formula & space group & theory & result \\
\hline
La3Rh2PtIn3 & No. 189 & DFT (r2SCAN) & formation energy per atom -0.9 eV per atom \\
CaZr2Zn3 & No. 123 & DFT (r2SCAN) & Ca 3d PDOS at E_F (states/eV/Ca atom) 0.40; Zr 4d PDOS at E_F (states/eV/Zr atom) 0.55; Zn 3d PDOS at E_F (states/eV/Zn atom) 0.008 \\